Calculated properties

r²SCAN predicts that ScCu6Ga4 in P-6m2 has a formation energy of -0.19 eV atom⁻¹.

r2SCAN+rVV10 predicts that RbCuCdS2 in Cmme has a ΔE_hull of 15 meV atom⁻¹, an E_coh of 3.34 eV atom⁻¹ and a crystal density of 4.38 g cm⁻³.

r²SCAN predicts that CaAl2S4 in Cccm has a frequency of the strongest IR mode of 395 cm-1, an IR intensity of the most intense mode of 877 km/mol, a sum of IR intensities of 3248 km/mol and a max. polar LO freq. of 523 cm-1.

r2SCAN+U predicts that Ag5Co2F12 in C2/m has an elastic constant C44 of 8.5 GPa, an elastic constant C55 of 10.5 GPa, an elastic constant C66 of 15.8 GPa, an elastic constant C15 of 11.7 GPa, an elastic constant C25 of 3.8 GPa and an elastic constant C35 of -0.6 GPa.

r2SCAN+rVV10 with HSE06 band edges gives a N-on-Te substitution in CaAcAgTe3 in P2_1/m (Wyck. 2e, frac. coords 0.57 0.25 0.34, defect's lowest-energy growth limit) a formation energy (E_F = E_g/2) of 3.33 eV.

LDA gives Ti2TaSb in P4/mmm a lowest ω_opt(Γ) (< 0 if imaginary) of 126.5 cm-1.

r²SCAN gives ZrNi2P2 in P-3m1 a formation energy of -1.00 eV atom⁻¹.

r2SCAN+U gives Ba3Sr5MnTi7O24 in Cm a mean atomic volume of 12.2 Å3/atom.

r2SCAN+rVV10 predicts that YScSe3 in C2/m has an electron DOS effective mass of 0.93 mₑ, a N_c at 300 K of 2.2e+19 cm^-3, an E_CB2 − E_CB1 of 0.50 eV, a hole effective mass m_h* of 0.46 mₑ, a m_dh* of 0.50 mₑ and a N_V (300 K) of 9e+18 cm^-3.

r2SCAN, for the best-conducting or the mean polarisation predicts that MgPd5S in P4/mmm (remark: above a zero of ε1 at 0.52 eV that is too damped to count) has a lowest plasmon energy (best-conducting or mean polarization) of 17.35 eV.

r²SCAN gives Y5In2Si2 in Cmce a formation energy of -0.69 eV atom⁻¹.

HSE06 predicts that Rb2LiTiSb2 in Ibam has a calculated lowest direct bandgap of 1.46 eV and a calculated band gap including spin-orbit coupling of 1.46 eV.

SevenNet-l3i5 (machine-learned potential) predicts that Ta2WGe6 in C222 has a lowest ω_opt(Γ) (< 0 if imaginary) of 82.19 cm-1.

r2SCAN+rVV10 predicts that non-crystalline SiC (atomic ratio Si:C = 85:15, mass density 2.364 g cm⁻³) (remark: a learned potential made the glass; this method failed its lab check; its conductivities tend to be low) has a k_AF (T = 600 K) of 0.769 W m-1 K-1.

r²SCAN gives a Zr-on-Al substitution in α-Al2O3 an E(+/0) - E_VBM of 5.41 eV and an E(0/-) - E_VBM of 6.57 eV.

PBEsol predicts that Mg2ZrSiO6 in R3 has an orientationally averaged effective hole mass (harmonic average) of 2.860 mₑ, a Hill-averaged shear modulus G_H of 111.9 GPa, a VRH Young's modulus of 283.3 GPa, a C11 of 363.0 GPa and a C12 of 135.6 GPa.